NbZr3C2N2 (space group P-6m2, hexagonal) by r2SCAN-L => volume of the unit cell (Z = 1) 96.89 Å³, volume per atom 12.11 Å³
TiTaCu (space group P4/nmm) by MACE-MPA-0 (machine-learned potential) => unit cell volume (Z = 2) 94.41 Å³, volume per atom 15.73 Å³
W4ZnMg3O16 (space group C2, monoclinic) by PET-OMAD-S (machine-learned potential) => unit cell volume 526.1 Å³, number of formula units Z 2
Ta2W2Co2PbSn (space group Pmm2) by r²SCAN => unit cell volume 281.3 Å³, number of formula units Z 2
Al2PtTi (space group Fm-3m, cubic) by PET-OMat-S (machine-learned potential) => conventional cell volume 243.1 Å³, number of atoms in the cell 16
GaSrGeH (space group P3m1, trigonal) by r²SCAN => conventional cell volume (4 atoms) 77.17 Å³
θ-Ni2Si (space group P63/mmc) by PBE => unit-cell volume 66.26 Å³, number of atoms in the cell 6, volume per atom 11.04 Å³
Zr5Rh2In4 (space group Pbam) by r²SCAN => cell volume (Z = 2) 452.3 Å³
Al6LaCa2 (space group P6/mmm, hexagonal) by r²SCAN => cell volume V (9 atoms) 211.4 Å³
Pd3Pb (space group Pm-3m) by AM05 => volume of the conventional unit cell 65.60 Å³, number of formula units Z 1
AgBi (space group P63/mmc) by PBEsol => unit cell volume 99.13 Å³, number of formula units Z 2
Zn3CaO4 (space group R3m, rhombohedral) by PBE => volume of the unit cell (hexagonal axes) 330.3 Å³, number of formula units Z 3, volume per atom 13.76 Å³
Cs2KP (space group Fm-3m, cubic) by MN15 => unit cell volume (16 atoms) 630.6 Å³
GeC3 (space group P-4m2, tetragonal) by MACE-MPA-0 (machine-learned potential) => conventional cell volume 34.97 Å³, number of atoms in the cell 4
MnSiGe (space group Fmm2) by PET-OMat-S (machine-learned potential) => volume of the unit cell (Z = 4) 155.2 Å³
ordered Ta0.5Nb0.5W (space group Fm-3m, cubic) by HISS => conventional cell volume (16 atoms) 265.6 Å³
zinc-blende GaP (space group F-43m) by PBEsol => volume of the unit cell (Z = 4) 160.8 Å³, volume per atom 20.10 Å³
Zn3Sr4F14 (space group P-62m, hexagonal) by r²SCAN => cell volume V 282.9 Å³, number of atoms in the cell 21, volume per atom 13.47 Å³
MoW2Ta3 (space group P3m1, trigonal) by MS0 => volume of the conventional unit cell (6 atoms) 98.37 Å³
K3La3S3Te2Se (space group Cm) by r²SCAN => volume of the unit cell 789.3 Å³, number of atoms in the cell 24
MgCN2 (magnesium carbodiimide) (space group R-3m, rhombohedral) by PET-MAD-S 1.6 (machine-learned potential) => volume of the unit cell (hexagonal axes, Z = 3) 130.6 Å³
PtBa2LiO6 (space group I4/mmm, tetragonal) by r²SCAN => volume of the conventional unit cell 264.8 Å³, number of atoms in the cell 20
YNbO4 (yttrium orthoniobate) (space group I-4m2, tetragonal) by MACE-MPA-0 (machine-learned potential) => volume of the conventional unit cell (Z = 2) 184.2 Å³
Pd3Ni2W2 (space group Immm, orthorhombic) by r²SCAN => unit cell volume 192.5 Å³, number of formula units Z 2